Simulation summary

r2SCAN meta-GGA predicts that Mg2Zn3Se4Te (Imm2) has a unit cell volume of 506.7 Å³ and a number of formula units Z of 2.